Calculated properties

crystal & symmetry & method & heat capacity at constant pressure at 300 K by a learned potential [J/(mol K)] \\
\hline
Zr$_3$W$_2$Al$_3$B & P6$_3$/mcm, hexagonal & a learned potential, quasi-harmonic to first order, at constant pressure, on a structure that the potential relaxed and DFT didn't & 198.0 \\
LuTl$_3$ & Pm-3m, cubic & PET-MAD, quasi-harmonic to first order, at constant pressure (on a structure that the potential relaxed and DFT didn't) & 102.4 \\
NaBa$_2$LuSi$_2$O$_8$ & C2/c, monoclinic & a learned potential, quasi-harmonic to first order, at constant pressure, on a structure that the potential relaxed and DFT didn't & 265 \\
SrCu$_2$O$_3$ & Cmmm, orthorhombic & PET-OMat, quasi-harmonic to first order, at constant pressure (on a structure that the potential relaxed and DFT didn't) & 130.8 \\